DFT results

| Compound | Space group | Theory | Electronic DOS at the Fermi energy [per eV per atom] |
|---|---|---|---|
| Ba$_{2}$GaIn$_{4}$Sn$_{3}$ | P$\bar{4}$m2 | r²SCAN | 0.27 |